Calculations on triclinic In₂SnSi₃O₁₁ (P1) with MACE-MPA-0+D3(BJ) (machine-learned potential) yield a K_0 of 78 GPa.